[rev-vdW-DF2] cubic GeTe (Fm-3m): E_form = -0.09 eV/atom; vs experimental value: GeTe (R3m): formation enthalpy -7.8 kcal/mol (298 K)
[r2SCAN+rVV10] RbS2 (C2): E_form = -0.79 eV/atom
[r2SCAN] Sr2Pd (Pa-3): E_form = -0.43 eV/atom
[HSE06] rhombohedral CuBiS₂ (R-3m, No. 166): E_form = -0.22 eV/atom; vs experimental value: CuBiS2 (Pnma): formation enthalpy -138.2 kJ/mol (298 K, EMF)